Formula & Space group & Case & Theory & Remark & Result & observed \\
\hline
AuCaSb & P63/mmc & - & r2SCAN with spin–orbit coupling & The undoped crystal's own electrons and holes change the coefficient by 10 μV/K or more up to 10²⁰ per cm³ at 300 K, up to 10²⁰ at 600 K and up to 10²⁰ at 900 K, and the second set's often at heavier doping and lower temperature too. Those values, of which some even have their sign reversed, hang on the overlap, and on giving electrons and holes the same relaxation time. r2SCAN can close a real gap & S (undoped, 300 K) 28 μV/K; S (undoped, 600 K) 5 μV/K; S (undoped, 900 K) -13 μV/K & - \\
ZnPtSrBa & R3m & strontium-site magnesium, 1 in 7 & GGA-PBEsol & - & DOS near EF (about ±0.4 eV) 0.698 states/eV per atom & - \\
Ag6SbF12 & R-3 & - & r²SCAN & - & DOS(EF) 0.35 per eV per atom & - \\
KCa2YBr8 & P2/m & - & r2SCAN+rVV10 shifted to the HSE06 gap & - & direct absorption edge (α = 1 μm⁻¹) 5.27 eV; calculated absorption onset energy minus bandgap 0.09 eV; direct absorption edge (α = 10 μm⁻¹) 5.55 eV; direct optical absorption coefficient α at λ = 589 nm 0.00 per μm; η_max of an ideal 0.5 μm thick solar cell (direct transitions only) 0.0 % & - \\
V2ZrN & P4/nmm & - & HSE & - & DOS near EF (about ±0.2 eV) 0.686 states/eV per atom & - \\
CuMg2La & Cmcm & - & r²SCAN & - & plasma energy 3.39 eV; RMS Fermi velocity 4.47 ×10⁵ m/s; λ × ρ0 20.0 ×10⁻¹⁶ Ω m²; minimum plasma frequency 3.10 eV; highest plasma frequency ωp in any direction 3.70 eV; product of resistivity and electron mean free path along the most favourable axis 17.3 ×10⁻¹⁶ Ω m² & - \\
Nb3SbP6O24 & Pc & - & r²SCAN & - & minimum phosphorus–oxygen bond distance d_min 1.49 Å; minimum niobium–oxygen bond distance d_min 1.93 Å; minimum antimony–oxygen bond distance d_min 2.12 Å & - \\
C4H14MgN2O10P2 & P21 & - & r2SCAN with spin–orbit coupling & - & energy separation of the spin-split valence bands 0.00 meV; SOC-induced conduction-band spin splitting 0.00 meV & - \\
NaPrCu2F8 & I422 & - & HSE & 4f levels left out & calculated Eg^dir 5.64 eV & - \\
Co2FeGe & P4/mmm & -0.8% biaxial strain in the (001) plane & PBEsol+DMFT & - & largest long-lived d-shell local moment in the paramagnetic state 2.439 μ_B; largest equal-time local magnetic moment of any d shell 2.666 μ_B & - \\
NaRuO2F2 & P21/c & - & r2SCAN shifted to the HSE06 gap & - & calculated absorption onset energy minus bandgap 0.13 eV; direct absorption edge (α = 10 μm⁻¹) 1.98 eV; η_max of an ideal 0.5 μm thick solar cell (direct transitions only) 22.4 % & - \\
Hf5Ga2N3 & R-3m & - & r²SCAN & - & centroid of the Ga-projected phonon DOS 142 cm⁻¹; centroid of the Hf-projected phonon DOS 142 cm⁻¹; centroid of the N-projected phonon DOS 505 cm⁻¹ & - \\
VW2C3 & Cm & - & r²SCAN & - & intrinsic resistivity at 300 K 34.6 μΩ cm & - \\
SnF4 & C2/c & at 4 GPa & rVV10 & - & CBM effective mass 0.45 m0 & - \\
BiBO3 & P21/c & - & r²SCAN & - & electronic contribution to the dielectric constant from r2SCAN 4.20 & - \\
Y5Sc3S8 & R-3m & - & r²SCAN & - & bandwidth of hyperbolic dispersion 0.00 eV; ⟨ε2^inter⟩ (800–2500 nm) 3.5 & - \\
Zn2GaV3O11 & P-1 & - & r²SCAN & - & shear elastic modulus 41.9 GPa; Young's modulus 114 GPa; Poisson's ratio 0.36; D_calc 4.31 g/cm^3; bulk modulus under hydrostatic loading 136 GPa; universal anisotropic index 0.28 & - \\
Au9Ag2Ca & R-3m & - & r²SCAN & - & Ag 4d PDOS per atom integrated over occupied states 9.9; normalized first moment of the occupied Ag 4d projected density of states about EF -4.17 eV; Au 5d PDOS per atom integrated over occupied states 9.8; normalized first moment of the occupied Au 5d projected density of states about EF -4.54 eV & - \\
monoclinic double perovskite NbInSr2O6 & - & niobium-site titanium & r2SCAN with HSE06 band edges & further charges may be stable & zero-phonon line for electron capture in charge state 0 4.11 eV; lattice relaxation energy for electron capture by the 0 charge state 1.08 eV; average phonon energy ⟨ħω⟩ for electron trapping at a defect of charge 0 54 meV; Huang–Rhys factor S (lower bound, electron capture, q = 0) 19.9; classical barrier for nonradiative electron capture in the 0 charge state 2.13 eV; emission peak energy for radiative electron capture in charge state 0 3.03 eV & - \\
Li6MgCl8 & P-42m & - & r²SCAN & - & D_calc 1.77 g/cm^3; signed distance to the hull of all other phases (positive above) 28 meV per atom; cohesive energy 3.50 eV/atom & - \\
Ca2Rh3PdAs4 & P-4m2 & - & r²SCAN & - & reflectance at 450 nm 38 %; reflectance at 550 nm 46 %; reflectance at 633 nm 52 %; reflectance at 650 nm 56 % & - \\
SrPo & Fm-3m & electrons & HSE06 with spin–orbit coupling & - & maximum PF/τ at room temperature 9.8 ×10¹⁰ W/(m K² s); maximum PF/τ at 600 K 28 ×10¹⁰ W/(m K² s); maximum PF/τ at 900 K 51 ×10¹⁰ W/(m K² s) & - \\
Tl3LaSm2Te6 & C2/m & - & r2SCAN+rVV10 & - & EFG Vzz (La) 0.85 ×10²¹ V/m²; (Vxx − Vyy)/Vzz at the La site 0.62; La quadrupolar coupling constant CQ (absolute value) 4.26 MHz; highest pure quadrupole resonance frequency of lanthanum 0.875 MHz & - \\
Ta2ZnO6 & C2 & +2.4% biaxial strain in the (001) plane & HSE06+BSE & - & ground-state direct-exciton binding energy 0.895 eV; lowest dipole-allowed exciton energy 5.000 eV; n_BSE(589 nm) 2.170 & - \\
cubic perovskite TaKO3 & - & - & RS-DDH & - & onset energy of strong light absorption (abs. coeff. 10/μm) 4.509 eV; reflectance (589 nm) 13.42 %; optical constant n at 589 nm 2.156; extinction coefficient k at 589 nm 0.000; optical constant n at 193 nm 2.277; extinction coefficient k at 193 nm 1.103 & refractive index = 2.24 (cubic perovskite, single crystal, paraelectric phase) \\
Co2CsS2 & I4/mmm & - & r²SCAN & - & total magnetic moment per atom 0.00 μB/atom & - \\
Hg3CdIn2O4(BO3)2 & Pbam & (001) surface & r²SCAN & may be polar & surface energy 0.80 J/m2 & - \\
AgHoSe2 & I41md & - & r²SCAN & - & Miller's ratio 0.015 pm/V & - \\
Mg2BaSb2 & P-3m1 & - & r2SCAN with spin–orbit coupling & The undoped crystal's own electrons and holes change the coefficient by 10 μV/K or more up to 10¹⁸ per cm³ at 900 K, and the second set's often at heavier doping and lower temperature too. Those values hang on the gap, and on giving electrons and holes the same relaxation time. r2SCAN usually makes a gap too narrow. HSE06 gives these bands a gap of 1.14 eV & S (undoped, τ ∝ 1/DOS, 600 K) 361 μV/K; S (undoped, τ ∝ 1/DOS, 900 K) 195 μV/K & - \\
TiO2(B) & C2/m & +1.5% uniaxial strain along [001], other dimensions held & HSE06+BSE & - & ground-state direct-exciton binding energy 0.533 eV; lowest dipole-allowed exciton energy 3.995 eV; n_BSE(589 nm) 2.456 & unstrained TiO2 (phase not stated): refractive index = 2.7; unstrained TiO2 (rutile, P42/mnm): exciton binding energy = 4 meV (1.6 K, approximate, 1s exciton peak below main edge, wavelength-modulated optical absorption) \\
UCaBa2O6 & C2/m & vacant uranium site & HSE & - & charge-state transition level (3+/2+) referenced to the VBM 0.77 eV; charge-state transition level (3+/2+) under the CBM 3.35 eV; charge-state transition level (2+/0) referenced to the VBM 2.10 eV; charge-state transition level (2+/0) under the CBM 2.02 eV; charge-state transition level (0/2-) referenced to the VBM 2.13 eV; charge-state transition level (0/2-) under the CBM 1.98 eV & - \\
chalcopyrite GaCuTe2 & - & -1.5% uniaxial strain along [110] & PBEsol+D3(BJ) & - & calculated Eg 0.50 eV & unstrained GaCuTe2 (chalcopyrite, I-42d): band gap = 1.2 eV (300 K) \\